First-principles data

Calculations on LaRu2IrB2 (Cmmm) with DFT-r2SCAN yield a ΔHf of -0.57 eV atom⁻¹.
Calculations on F11SrZr2 (Ibam) with DFT-HSE06 yield a calculated bandgap of 0.00 eV.
With SCAN+rVV10, we obtain for Cd6S2Se3Te (Cm) a harmonic mean of the directional hole effective masses of 0.272 mₑ.
With PET-OMat-S+D3(BJ) (machine-learned potential), we obtain for K2TlVSe4 (I-42m) (+2% uniaxial strain along [001], other dimensions held) a softest optical mode frequency at q = 0 (negative if unstable) of 38.82 cm⁻¹.
With r2SCAN+rVV10 with HSE06 band edges, we obtain for interstitial Te in HgCdTe2 (P3m1) a number of unpaired electrons (q = +2) of 0.00, a number of unpaired electrons (q = +1) of 1 and a number of unpaired electrons (q = 0) of 0.00.
Calculations on MgIn2Sn (P4mm) with DFT-r2SCAN yield an average volume per atom of 25.0 Å³/atom.
Calculations on OSnSrTe (Pbcm) with r2SCAN+rVV10 yield a Sn 5s PDOS per atom integrated over occupied states of 1.5, a band center ε_5s − E_VBM of occupied Sn states of -5.38 eV, a Sn 5p PDOS per atom integrated over occupied states of 1.7, a band center ε_5p − E_VBM of occupied Sn states of -3.06 eV, an O 2p PDOS per atom integrated over occupied states of 5.1 and a band center ε_2p − E_VBM of occupied O states of -3.73 eV.
With DFT-r2SCAN, we obtain for In3Mn2Zr3 (P-62m) a shear modulus of 52.1 GPa, a modulus of elasticity of 131 GPa, a lateral contraction ratio ν of 0.26, a mass density of 7.42 g/cm3, an inverse volume compressibility of 91.8 GPa and an elastic anisotropy (universal index) of 0.49.
Calculations on Ba2CaCuF14Mn2 (C2/c) (evaluated at temperature T = 300 K) with r2SCAN+U yield a κ_lat of 1.2 W/mK, a lattice thermal conductivity without isotope scattering of 1.2 W/mK, a phonon thermal conductivity for a grain size of 100 nm of 1.1 W/mK, a phonon thermal diffusivity Dph of 0.46 mm²/s, a CV per unit volume of 2.61 MJ/(m³ K) and a heat-capacity-weighted anharmonic linewidth-to-frequency ratio in percent of 4.3.
With DFT-r2SCAN, we obtain for a small electron polaron in Ga4O8Ti (C2/m) a self-trapping energy of 0.54 eV, an Ec − Et of 1.39 eV and an energy cost of the lattice distortion of 0.85 eV.
Calculations on CdI2-type SiS2 (P-3m1) (+0.5% uniaxial strain along [11-20]) with HSE06+BSE yield a lowest direct exciton binding energy of 0.344 eV.
With DFT-r2SCAN, we obtain for Li5Nb6O18 (P1) a depth of the opposite-spin VBM below the overall VBM of 0.01 eV and an E_CBM(opposite spin) − E_CBM of 2.59 eV.
With r2SCAN with HSE06 band edges, we obtain for V_Sb in Ba2NdO6Sb (R-3) (remark: further charges may be stable; 4f levels left out) an ε(1+/3+) − Ev of 1.67 eV, an Ec − ε(1+/3+) of 4.06 eV, an ε(1-/1+) − Ev of 2.05 eV, an Ec − ε(1-/1+) of 3.67 eV, an ε(3-/1-) − Ev of 2.48 eV and an Ec − ε(3-/1-) of 3.24 eV.
Calculations on Na_Ba in Ba2Si (dibarium silicide) (Pnma) (4c site at fractional coordinates (0.15, 0.25, 0.58), growth optimized for forming this defect) with r2SCAN with HSE06 band edges yield a defect formation energy with EF halfway between the VBM and CBM of 0.53 eV.
With DFT-r2SCAN, we obtain for Hf2Fe2Ir2ZnAl (P-4m2) an average QTAIM charge of Hf of 1.61 e, an average QTAIM charge of Fe of -0.24 e, an average QTAIM charge of Ir of -2.34 e, an average QTAIM charge of Zn of 0.16 e and an average QTAIM charge of Al of 1.77 e.
Calculations on Al3Co2 (P-3m1) with DFT-HSE06 yield a calculated bandgap of 0.00 eV.